crystal, space group, theory, remark, result
MnAuAl4, I422, SevenNet-0 (machine-learned potential), doubtful: it relaxed to a cell whose proportions differ from the given one's by over 8%, unit cell volume 192.9 Å³; number of formula units Z 2; volume per atom 16.08 Å³
Sr2Ni2Sb2N, P-1, MACE-MPA-0 (machine-learned potential), -, cell volume (Z = 1) 152.1 Å³; volume per atom 21.72 Å³
orthorhombic dicalcium germanide (Ca2Ge), "Pnma, no. 62", r2SCAN, -, unit cell volume (12 atoms) 333.4 Å³; volume per atom 27.78 Å³
BaIn2Te4, Cccm, r2SCAN+rVV10, -, unit cell volume 1057 Å³; number of atoms in the cell 28; volume per atom 37.76 Å³
rhombohedral Mg4Fe3O7, "R-3m, no. 166", r2SCAN+rVV10, -, volume of the unit cell (hexagonal axes) 394.4 Å³; number of atoms in the cell 42
CeNbO4, I41/amd, r2SCAN, -, unit cell volume (24 atoms) 386.9 Å³; volume per atom 16.12 Å³
monoclinic CdZn2O3, "Cm, no. 8", PBE, -, volume of the unit cell (Z = 4) 329.5 Å³
Pb2ZnTeO6, R-3, r2SCAN, -, "unit cell volume (hexagonal axes, Z = 3) 386.4 Å³"
orthorhombic Fe2Co3PdNi2, "Pmm2, no. 25", PBE, -, unit cell volume (Z = 1) 93.70 Å³
InBiTa2O8, P-1, r2SCAN, -, cell volume V (24 atoms) 306.0 Å³
Cu5Ge, Cmmm, HSE06, -, unit cell volume (12 atoms) 149.8 Å³; volume per atom 12.48 Å³
NiAs-type cobalt monoantimonide, -, r2SCAN, -, cell volume 66.92 Å³; number of atoms in the cell 4; volume per atom 16.73 Å³
orthorhombic Ga2AlPSb2, "Imm2, no. 44", r2SCAN, -, unit cell volume 310.9 Å³; number of formula units Z 2
strontiofluorite (strontium fluoride), -, PBEsol, -, volume of the unit cell (Z = 4) 190.8 Å³
Na2TiMo3N6, P63/mcm, r2SCAN, -, unit cell volume (24 atoms) 238.6 Å³; volume per atom 9.940 Å³
monoclinic HgAs4, "P2_1/c, no. 14", r2SCAN+rVV10, -, cell volume V (Z = 2) 251.6 Å³
cubic Mo3Ti, "Pm-3n, no. 223", PBE, -, conventional cell volume (Z = 2) 128.2 Å³
cubic FeCoSi4, "Fd-3m, no. 227", r2SCAN, -, unit cell volume 1211 Å³; number of atoms in the cell 96
ScAg3Zn2, P63/mmc, SevenNet-0 (machine-learned potential), -, volume of the unit cell (Z = 2) 211.6 Å³
Ga2HgSn, Cm, PBEsol, -, unit-cell volume (8 atoms) 174.9 Å³
Ruddlesden-Popper Rb3Cd2Cl7, -, optB88-vdW, -, unit cell volume (24 atoms) 733.7 Å³
monoclinic Sr7Cu16ZnO24, "C2, no. 5", r2SCAN+U, -, cell volume 1244 Å³; number of atoms in the cell 96
Zr5Si2C3, R-3m, PBEsol, -, volume of the unit cell (hexagonal axes) 456.6 Å³; number of formula units Z 3
tetragonal Ca2Lu2O5, "P4/mmm, no. 123", MACE-MPA-0 (machine-learned potential), -, cell volume V (Z = 1) 138.5 Å³; volume per atom 15.39 Å³